r²SCAN+rVV10 predicts that C₈H₁₂O₃ (P-1) has a conventional cell volume (Z = 2) of 381.3 Å³ and a volume per atom of 8.290 Å³.
PBE predicts that lithium metaarsenite (R-3m) has a unit cell volume (hexagonal axes, 12 atoms) of 130.4 Å³ and a volume per atom of 10.86 Å³.
r²SCAN gives LiRuWO₆ (R3) a volume of the conventional unit cell (hexagonal axes, Z = 3) of 296.2 Å³.
rev-vdW-DF2 gives Rh₂VSn (I4/mmm) a unit cell volume (Z = 2) of 120.9 Å³.
r²SCAN gives Ti₄NiAl₁₁ (P4mm) a unit-cell volume of 243.5 Å³, a number of atoms in the cell of 16 and a volume per atom of 15.22 Å³.
PBE predicts that zinc blende mercury telluride has a volume of the conventional unit cell of 296.1 Å³, a number of formula units Z of 4 and a volume per atom of 37.01 Å³.
r²SCAN predicts that ThOs (Pm-3m) has a cell volume V of 45.28 Å³ and a number of atoms in the cell of 2.
PBE gives TaNbP₂ (Cm) a unit cell volume of 383.9 Å³ and a number of formula units Z of 6.
r²SCAN gives RbNiO2 (Cmce) a volume of the unit cell (32 atoms) of 542.7 Å³.
r²SCAN+rVV10 predicts that BaPb2S3 (C2/m) has a unit-cell volume of 680.4 Å³ and a number of atoms in the cell of 24.
HSE06 gives Hf₂Ti₂O (P-3m1) a volume of the conventional unit cell of 82.20 Å³, a number of formula units Z of 1 and a volume per atom of 16.44 Å³.
r²SCAN+rVV10 predicts that Cs₂HgOH (P2₁/m) has a unit cell volume (10 atoms) of 321.1 Å³ and a volume per atom of 32.11 Å³.
MACE-MPA-0 (machine-learned potential) predicts that In₂PSb (Amm2) (remark: doubtful) has a unit cell volume of 625.2 Å³ and a number of formula units Z of 6.
PET-OMat-S (machine-learned potential) predicts that PdInSi (I4mm) has a cell volume V (Z = 2) of 109.7 Å³.
r²SCAN gives Ni₃Ag (Pmm2) a cell volume V of 49.29 Å³, a number of formula units Z of 1 and a volume per atom of 12.32 Å³.
HSE06 gives Cs₂SiH₆ (Fm-3m) a volume of the conventional unit cell of 620.6 Å³ and a number of atoms in the cell of 36.